RhPd6Cu (space group P4/mmm) / r²SCAN / ε1 at 633 nm -18 / absorptive part ε2 of the complex permittivity for 633 nm light 22
GeTe (space group Pnma) / r2SCAN + spin-orbit coupling (remark: The undoped crystal's own electrons and holes change the coefficient by 10 μV/K or more up to 10¹⁹ per cm³ at 600 K and up to 10²⁰ at 900 K, and the second set's often at heavier doping and lower temperature too. Those values, of which some even have their sign reversed, hang on the gap, and on giving electrons and holes the same relaxation time. r2SCAN usually makes a gap too narrow. HSE06 gives these bands a gap of 0.48 eV) / intrinsic carrier density at room temperature 6.6e+16 per cm³ / intrinsic carrier density at 600 K 2.7e+18 per cm³ / intrinsic carrier density at 900 K 1.3e+19 per cm³
MgMn5O8 (space group I-4m2) / r2SCAN+U / net magnetization 0.36 Bohr magnetons per atom
MnI3 (space group P63/mcm) / LDA / net magnetization 0.99 Bohr magnetons per atom
MnS2 (space group P-3m1) / r2SCAN+rVV10 / ΔHf -0.80 eV atom⁻¹; vs expt.: MnS2 (hauerite, Pa-3): formation enthalpy -223.8 kJ/mol, or -0.7732 eV/atom (298 K)
Fe70B24P6 metallic glass / r²SCAN (remark: a learned potential made the glass) / mass density ρm 7.06 g cm⁻³
La2Ni3GaSn4 (space group P-4m2) / r²SCAN / tin 5p density of states at the Fermi energy per eV per tin atom 0.26
a-C18N20Si62 (2.272 g/cm3) / r2SCAN+rVV10 (remark: a learned potential made the glass) / E-modulus 133.972 GPa / bond length averaged over all bonds 2.008 Å / formation energy per atom -0.098 eV atom⁻¹ / calculated pressure -5.883 GPa
trigonal La2O3(0001) deposited on TeO2(110) / r2SCAN+rVV10 / ideal work of separation (W_sep) 0.526 J/m^2 / minimum atom–atom distance between film and substrate 2.28 Å / interfacial dipole 0.0811 eV
Be2Sn2AsP3 (space group C2), (001) face, terminated by a half-occupied layer of As, with Sn beneath / r²SCAN / unoccupied surface-state position below the conduction band edge 0.36 eV / isotropic surface stress f (tensile positive) 1.9 N/m
YAg2SnCl8 (space group P2/m) / r2SCAN+rVV10 / closest Sn–Cl contact distance 2.57 Å / closest Y–Cl contact distance 2.60 Å / closest Ag–Cl contact distance 2.64 Å
Ba2Zn4Ge3Si (space group P-4m2) / r²SCAN / shear modulus μ 39.1 GPa / E-modulus 97.0 GPa / transverse contraction ratio 0.24 / crystallographic density Dx 6.10 g cm⁻³ / bulk modulus under hydrostatic loading 62.0 GPa / A^U 0.31
TlBi3F10 (space group Fm-3m) / r²SCAN / theoretical minimum direct energy gap 5.04 eV / theoretical E_gap with SO coupling 4.10 eV
YbTl3 (space group Pm-3m) / r²SCAN / average volume per atom 27.1 Å³ per atom
CsInBr3 (space group P-1) / HSE06 / theoretical Eg 3.67 eV
RbLiUCl6 (space group P-31c) / r2SCAN+U / magnitude of e²qQ/h at the Li site 0.013 MHz / highest NQR transition frequency for Li 0.007 MHz / Vzz(Cl) 3.44 ×10²¹ V/m² / Cl quadrupolar asymmetry parameter ηQ 0.75 / magnitude of e²qQ/h at the Cl site 6.79 MHz / highest NQR transition frequency for Cl 3.70 MHz
Al(110) deposited on CaAg(010) / r2SCAN+rVV10 / ideal work of separation (W_sep) 1.80 J/m^2 / minimum atom–atom distance between film and substrate 2.69 Å / contact potential Vc 1.52 eV
NaH2As3O9 (space group P-1) / r²SCAN / stiffness matrix element C11 131 GPa / stiffness matrix element C12 20.7 GPa / stiffness matrix element C13 26.7 GPa / stiffness matrix element C22 83.7 GPa / stiffness matrix element C23 13.4 GPa / stiffness matrix element C33 66.2 GPa
ZrGe2 (space group Cmcm), (131) face / r²SCAN / electron work function 4.31 eV
CrTe3 (space group P21/c) / r2SCAN+rVV10 / ΔHf -0.28 eV atom⁻¹
WRuSiGe3 (space group Amm2) / PET-OMat-S (machine-learned potential) / lowest optical-branch frequency at the BZ center (negative for an imaginary mode) -71.99 cm^-1
MnRh4CuAl2 (space group P4/mmm) / r²SCAN / stiffness matrix element C11 351 GPa / stiffness matrix element C12 99.8 GPa / stiffness matrix element C13 163 GPa / stiffness matrix element C33 291 GPa / stiffness matrix element C44 125 GPa / stiffness matrix element C66 62.8 GPa
cubic HfO2(111)/BaZnO2(0001) interface / r2SCAN+rVV10 with HSE06 band edges / hole barrier from HfO2 into BaZnO2 -1.98 eV / electron barrier from BaZnO2 into HfO2 -0.53 eV
L10 AuCu (space group P4/mmm), -0.8% uniaxial strain along [001] / HSE06 / theoretical Eg 0.00 eV